We ran DFT (PBEsol) on CuBaSb (P63/mmc) and found that its unit cell volume (Z = 2) is 168.3 Å³. We ran LAK on monoclinic neodymium(III) phosphate and found that its cell volume V is 299.8 Å³ and its number of atoms in the cell is 24. We ran Stillinger-Weber (force field) on Cd6S2SeTe3 (Cm) and found that its volume of the conventional unit cell (Z = 2) is 712.0 Å³ and its volume per atom is 29.67 Å³. When strontium calcium orthosilicate (Cmcm) is calculated with DFT (r2SCAN), the volume of the conventional unit cell is 318.4 Å³, the number of atoms in the cell is 28 and the volume per atom is 11.37 Å³. When GaInN2 (P-4m2) is calculated with DFT (PBE), the unit cell volume is 55.85 Å³ and the number of formula units Z is 1. When GaAlAg4 (Pm) is calculated with MS0 (remark: doubtful: the cell isn't fully relaxed), the volume of the unit cell is 97.35 Å³ and the number of formula units Z is 1. When Sc2BN3 (I4/mmm) is calculated with WC, the cell volume V (Z = 2) is 123.5 Å³. When NbCu3S2Te2 (Cmm2) is calculated with DFT (PBEsol), the unit-cell volume is 360.2 Å³ and the number of atoms in the cell is 16.